Task: estimate the MACE-MPA-0+D3(BJ) (machine-learned potential) result for TaNaCs2Se4 (I-42m).
Answer: ΔH_f -1.1 eV per atom

Q: What does r2SCAN give for Au2Pt7Y3 (R-3m)?
A: The optical reflectivity R at 450 nm is 62 %, the optical reflectivity R at 550 nm is 61 %, the optical reflectivity R at 633 nm is 59 % and the optical reflectivity R at 650 nm is 59 %.

Q: What does r2SCAN+rVV10 give for Ge(SO4)2 (C2/c)?
A: The pressure coefficient dω/dp of the highest optical phonon is 1.4 cm-1/GPa, the Grüneisen constant of the highest-frequency vibration is 0.01, the minimum Grüneisen coefficient of vibrational modes with wavenumbers of at least 50 cm-1 is -0.05 and the incompressibility is 12 GPa.

Q: What does r2SCAN give for GaAuCu4 (Pmmn)?
A: The N_3d(E_F) of Cu in states/(eV·Cu atom) is 0.10, the N_5d(E_F) of Au in states/(eV·Au atom) is 0.093, the N_4s(E_F) of Ga in states/(eV·Ga atom) is 0.095 and the N_4p(E_F) of Ga in states/(eV·Ga atom) is 0.49.

Q: What does r2SCAN+rVV10 give for palladium(IV) oxide (Pnma)?
A: The incompressibility is 148 GPa.

Task: estimate the r2SCAN result for Sr4Sn4O11 (P1).
Answer: ΔH_f -2.4 eV per atom

Task: estimate the r2SCAN+U result for V2O3F (Imma) (at 600 K).
Answer: median heat-carrier MFP 12 nm, median speed of heat-carrying phonons 4.0 km/s and median relaxation time of heat-carrying phonons 2.8 ps

Task: estimate the r2SCAN result for RbUO3Cl (P21/m) (at 300 K).
Answer: phonon thermal conductivity along the a axis 0.62 W m⁻¹ K⁻¹, lattice contribution to the b-axis thermal conductivity 2.1 W m⁻¹ K⁻¹ and lattice thermal conductivity along the c axis 0.37 W m⁻¹ K⁻¹

Task: estimate the r2SCAN+rVV10 result for RbSrBiBr6 (P-31c).
Answer: E_hull 38 meV/atom, cohesive energy 3.18 eV per atom, volumetric mass density 4.01 g/cc and spin-orbit-corrected formation energy per atom -1.557 eV per atom

Task: estimate the r2SCAN result for ZnCdMgS3 (P63mc).
Answer: min. optical phonon freq. at Γ (imag. as negative) 28.58 1/cm, mean phonon thermal conductivity κ_ph at a temperature of 300 K 8.958 W m⁻¹ K⁻¹, in-plane (⊥ c) lattice thermal conductivity at 300 K 10.29 W m⁻¹ K⁻¹, lattice contribution to the c-axis thermal conductivity at 300 K 6.291 W m⁻¹ K⁻¹ and lattice thermal conductivity (κ_xx + κ_yy + κ_zz)/3 at 300 K with one isotope per element 9.279 W m⁻¹ K⁻¹

Task: estimate the r2SCAN+rVV10 result for La2YAs2 (P4/mbm).
Answer: modulus of elasticity in shear 38.9 GPa, Young modulus 98.5 GPa, ν 0.26, volumetric mass density 6.33 g/cc, bulk modulus B 69.8 GPa and A^U 0.14

Q: What does HSE06 give for Ag2CuSr3As3 (R32) (-3% biaxial strain in the (10-10) plane)?
A: The atomic volume is 24 A^3/atom.

Q: What does r2SCAN give for Au14CuSi (Amm2)?
A: The electronic density of states N(E_F) with SO coupling is 0.30 per eV per atom.

Task: estimate the PET-OMat-S (machine-learned potential) result for Sn2Zn2CaBa (Imm2).
Answer: ΔH_f -0.5 eV per atom

Task: estimate the r2SCAN+U result for In2ScFeO6 (R3) (at 300 K).
Answer: lattice contribution to the thermal conductivity along a within one grain of size 100 nm 6.1 W m⁻¹ K⁻¹, κ_L along b in a single 100 nm grain 6.1 W m⁻¹ K⁻¹ and intragrain lattice thermal conductivity along c for a grain size of 100 nm 5.8 W m⁻¹ K⁻¹

Task: estimate the r2SCAN result for Au3PdSr2 (Pmm2).
Answer: ε_2 at 3 eV excluding the intraband (Drude) term 10 and ε_2 at 5 eV excluding the intraband (Drude) term 4.4

Q: What does r2SCAN+rVV10 with HSE06 band edges give for substitutional nitrogen on the sulfur site in ThBa3Se5S2 (Imm2) (in the growth that favours it most)?
A: The defect formation energy at the valence band maximum (q = +1) is 3.06 eV, the defect formation energy at the valence band maximum (q = 0) is 3.20 eV and the defect formation energy at the valence band maximum (q = -1) is 4.30 eV.

Task: estimate the r2SCAN with HSE06 band edges result for the oxygen vacancy in weberite-type TaY3O7 (C2221) (site 8c at 0.18 0.37 0.54) (remark: further charges may be stable).
Answer: unpaired-spin count for q = +2 0.00, unpaired-spin count for q = -1 1 and unpaired-spin count for q = -2 0.00

Q: What does r2SCAN give for amorphous 47.5TiO2–13.7Nb2O5–27.5PbO–11.2La2O3 (mol%) (remark: a learned potential made the glass)?
A: The zero-frequency dielectric constant is 25.190.

Q: What does r2SCAN+U give for KFe(HPO3)2 (P63mc)?
A: The minimum hydrogen–phosphorus bond distance d_min is 1.39 Å, the minimum phosphorus–oxygen bond distance d_min is 1.52 Å, the minimum iron–oxygen bond distance d_min is 2.00 Å and the minimum potassium–oxygen bond distance d_min is 2.91 Å.

Q: What does r2SCAN+rVV10 with HSE06 band edges give for substitutional gallium on the germanium site in Sc2GeTe4 (C2/m) (in the growth that favours it most)?
A: The energy of defect formation with the Fermi level at the gap centre is 0.62 eV.

Q: What does r2SCAN give for Al5PtFe4 (P4/mmm)?
A: The modulus of elasticity in shear is 79.4 GPa, the Young modulus is 196 GPa, the ν is 0.23, the volumetric mass density is 7.24 g/cc, the bulk modulus B is 118 GPa and the A^U is 1.6.

Q: What does OFR2 give for AlK2F6 (P-3m1)?
A: The atomic volume is 13 A^3/atom.

Task: estimate the HSE06 result for Cu5Mn2O18P4 (C2).
Answer: calculated E_gap 2.4 eV